Within r²SCAN+rVV10, monoclinic C5H4ClNO3S in P21/c is found to have a unit cell volume (60 atoms) of 637.2 Å³.
monoclinic nickel tungsten oxide (Ni2WO5) in P21/c was studied in r²SCAN+U, where its unit cell volume equals 336.0 Å³ and its number of atoms in the cell equals 32.